tetragonal MnCrO4 (I41/a) by r²SCAN+U => magnetic moment 5.00 μB/formula unit
cubic LiMnAu2 (Fm-3m) by TM (remark: another spin order may be lower) => total spin moment per formula unit 4.17 μB
triclinic Co5Ni4Pt (P1) by r2SCAN meta-GGA => total spin moment 12.56 μB/formula unit
tetragonal Pt2Ni3Cu (P4/mmm) by r2SCAN meta-GGA (remark: another spin order may be lower) => net magnetic moment 2.86 μB/formula unit